Simulation summary

CaZrO3(001) on top of NiAl(110) was studied in r2SCAN+rVV10 (remark: this method missed its lab check), where its film's through-thickness static dielectric constant κ equals 28.9.